Calculated properties

Formula; Space group; Functional; Electron mass (in the ab plane) [m_e]; Electron mass (along c) [m_e]
rhombohedral BiNiO3 (bismuth nickel oxide); R3; r²SCAN+U; 1.6; 3.6